Ag2In2SeS3 (space group C2), holes | HSE06 + spin-orbit coupling | highest power factor over relaxation time (with a coefficient of at least 100 microvolt per K, 300 K): 8.5 ×10¹⁰ W/(m K² s)
BeRb2F4 (space group Pnma, #62), electron carriers | r²SCAN + spin-orbit coupling | highest power factor over relaxation time (600 K): 8.3 ×10¹⁰ W/(m K² s) | highest power factor over relaxation time (900 K): 15 ×10¹⁰ W/(m K² s)
Ge (space group P43212), electrons | r²SCAN + spin-orbit coupling (remark: The undoped crystal's own electrons and holes change the coefficient by 10 μV/K or more up to 10¹⁸ per cm³ at 900 K, and the second set's often at heavier doping and lower temperature too. Those values hang on the gap, and on giving electrons and holes the same relaxation time. r2SCAN usually makes a gap too narrow. HSE06 gives these bands a gap of 0.93 eV) | highest power factor over relaxation time (300 K): 38 ×10¹⁰ W/(m K² s) | highest power factor over relaxation time (600 K): 95 ×10¹⁰ W/(m K² s) | highest power factor over relaxation time (900 K): 140 ×10¹⁰ W/(m K² s)
Sb2Te2S (space group R-3m, #166), holes in the valence band | HSE06 + spin-orbit coupling | highest power factor over relaxation time (with a coefficient of at least 100 microvolt per K, 300 K): 1.1 ×10¹⁰ W/(m K² s)
MoSrO4 (space group Cmcm, #63), electron carriers | r²SCAN + spin-orbit coupling | highest power factor over relaxation time (300 K): 5.0 ×10¹⁰ W/(m K² s) | highest power factor over relaxation time (600 K): 12 ×10¹⁰ W/(m K² s) | highest power factor over relaxation time (900 K): 18 ×10¹⁰ W/(m K² s)
cristobalite-type BAsO4 (space group I-4), electrons | HSE06 + spin-orbit coupling | highest power factor over relaxation time (300 K): 3.2 ×10¹⁰ W/(m K² s) | highest power factor over relaxation time (600 K): 8.7 ×10¹⁰ W/(m K² s) | highest power factor over relaxation time (900 K): 15 ×10¹⁰ W/(m K² s)
normal spinel In2MgS4, holes in the valence band | r²SCAN + spin-orbit coupling | highest power factor over relaxation time (300 K): 43 ×10¹⁰ W/(m K² s) | highest power factor over relaxation time (600 K): 58 ×10¹⁰ W/(m K² s) | highest power factor over relaxation time (900 K): 64 ×10¹⁰ W/(m K² s)
TiBa2O4 (space group P21/c, #14), holes in the valence band | HSE06 + spin-orbit coupling | highest power factor over relaxation time (300 K): 5.5 ×10¹⁰ W/(m K² s) | highest power factor over relaxation time (600 K): 8.3 ×10¹⁰ W/(m K² s) | highest power factor over relaxation time (900 K): 9.1 ×10¹⁰ W/(m K² s)
NiNbTe5 (space group Cmcm, #63), electron carriers | HSE06 + spin-orbit coupling | highest power factor over relaxation time (900 K): 0.00074 ×10¹⁰ W/(m K² s)
NbScO4 (space group C2/m, #12), holes in the valence band | HSE06 + spin-orbit coupling (remark: The holes are so heavy that they may hop rather than move in bands, which the calculation assumes) | highest power factor over relaxation time (300 K): 16 ×10¹⁰ W/(m K² s) | highest power factor over relaxation time (600 K): 23 ×10¹⁰ W/(m K² s) | highest power factor over relaxation time (900 K): 27 ×10¹⁰ W/(m K² s)
V2Pd3S8 (space group P-3m1, #164), holes in the valence band | r²SCAN + spin-orbit coupling (remark: The undoped crystal's own electrons and holes change the coefficient by 10 μV/K or more up to 10¹⁹ per cm³ at 900 K, and the second set's often at heavier doping and lower temperature too. Those values hang on the gap, and on giving electrons and holes the same relaxation time. r2SCAN usually makes a gap too narrow. HSE06 gives these bands a gap of 1.71 eV) | highest power factor over relaxation time (300 K): 15 ×10¹⁰ W/(m K² s) | highest power factor over relaxation time (600 K): 29 ×10¹⁰ W/(m K² s) | highest power factor over relaxation time (900 K): 36 ×10¹⁰ W/(m K² s)
ZrGe2O6 (space group C2/c), holes | HSE06 + spin-orbit coupling | highest power factor over relaxation time (300 K): 11 ×10¹⁰ W/(m K² s) | highest power factor over relaxation time (600 K): 16 ×10¹⁰ W/(m K² s) | highest power factor over relaxation time (900 K): 18 ×10¹⁰ W/(m K² s)
ordered SrSe0.25S0.75 (space group P4/mmm, #123), electron carriers | HSE06 + spin-orbit coupling | highest power factor over relaxation time (300 K): 10 ×10¹⁰ W/(m K² s) | highest power factor over relaxation time (600 K): 28 ×10¹⁰ W/(m K² s) | highest power factor over relaxation time (900 K): 49 ×10¹⁰ W/(m K² s)
AlGaAsP (space group R3m, #160), holes in the valence band | HSE06 + spin-orbit coupling | highest power factor over relaxation time (300 K): 11 ×10¹⁰ W/(m K² s) | highest power factor over relaxation time (600 K): 37 ×10¹⁰ W/(m K² s) | highest power factor over relaxation time (900 K): 70 ×10¹⁰ W/(m K² s)
SrGeSe2 (space group Pmc21, #26), holes in the valence band | HSE06 + spin-orbit coupling | highest power factor over relaxation time (300 K): 9.8 ×10¹⁰ W/(m K² s) | highest power factor over relaxation time (600 K): 33 ×10¹⁰ W/(m K² s) | highest power factor over relaxation time (900 K): 55 ×10¹⁰ W/(m K² s)
SnPO4F (space group Pnma, #62), holes in the valence band | HSE06 + spin-orbit coupling | highest power factor over relaxation time (300 K): 15 ×10¹⁰ W/(m K² s) | highest power factor over relaxation time (600 K): 18 ×10¹⁰ W/(m K² s) | highest power factor over relaxation time (900 K): 17 ×10¹⁰ W/(m K² s)
Ba4P2O (space group Cmce, #64), electron carriers | r²SCAN + spin-orbit coupling | highest power factor over relaxation time (300 K): 3.6 ×10¹⁰ W/(m K² s) | highest power factor over relaxation time (600 K): 9.1 ×10¹⁰ W/(m K² s)
SnZnAsP (space group I212121, #24), electron carriers | HSE06 + spin-orbit coupling | highest power factor over relaxation time (with a coefficient of at least 100 microvolt per K, 300 K): 1.1 ×10¹⁰ W/(m K² s)
Pt4BaAs6 (space group C2/c, #15), holes in the valence band | r²SCAN + spin-orbit coupling (remark: The undoped crystal's own electrons and holes change the coefficient by 10 μV/K or more up to 10¹⁸ per cm³ at 600 K and up to 10¹⁹ at 900 K, and the second set's often at heavier doping and lower temperature too. Those values, of which some even have their sign reversed, hang on the gap, and on giving electrons and holes the same relaxation time. r2SCAN usually makes a gap too narrow. HSE06 gives these bands a gap of 0.64 eV) | highest power factor over relaxation time (with a coefficient of at least 100 microvolt per K, 300 K): 14 ×10¹⁰ W/(m K² s)
RhCuO2 (space group P63/mmc, #194), holes in the valence band | r²SCAN + spin-orbit coupling (remark: The undoped crystal's own electrons and holes change the coefficient by 10 μV/K or more up to 10¹⁹ per cm³ at 900 K, and the second set's often at heavier doping and lower temperature too. Those values, of which some even have their sign reversed, hang on the gap, and on giving electrons and holes the same relaxation time. r2SCAN usually makes a gap too narrow. HSE06 gives these bands a gap of 2.25 eV) | highest power factor over relaxation time (300 K): 18 ×10¹⁰ W/(m K² s) | highest power factor over relaxation time (600 K): 41 ×10¹⁰ W/(m K² s) | highest power factor over relaxation time (900 K): 57 ×10¹⁰ W/(m K² s)
Sr3SbN (space group P63/mmc, #194), holes in the valence band | HSE06 + spin-orbit coupling | highest power factor over relaxation time (300 K): 2.2 ×10¹⁰ W/(m K² s) | highest power factor over relaxation time (600 K): 7.3 ×10¹⁰ W/(m K² s) | highest power factor over relaxation time (900 K): 14 ×10¹⁰ W/(m K² s)
NiSi3P4 (space group I-42m, #121), holes in the valence band | HSE06 + spin-orbit coupling | highest power factor over relaxation time (with a coefficient of at least 100 microvolt per K, 300 K): 19 ×10¹⁰ W/(m K² s)
CuLaTeS (space group P21/c, #14), holes in the valence band | r²SCAN + spin-orbit coupling (remark: The undoped crystal's own electrons and holes change the coefficient by 10 μV/K or more up to 10¹⁸ per cm³ at 600 K and up to 10¹⁹ at 900 K, and the second set's often at heavier doping and lower temperature too. Those values hang on the gap, and on giving electrons and holes the same relaxation time. r2SCAN usually makes a gap too narrow. HSE06 gives these bands a gap of 0.87 eV) | highest power factor over relaxation time (300 K): 4.1 ×10¹⁰ W/(m K² s) | highest power factor over relaxation time (600 K): 13 ×10¹⁰ W/(m K² s) | highest power factor over relaxation time (900 K): 22 ×10¹⁰ W/(m K² s)
SeS (space group C2), electrons | r²SCAN + spin-orbit coupling | highest power factor over relaxation time (with a coefficient of at least 100 microvolt per K, 300 K): 10 ×10¹⁰ W/(m K² s)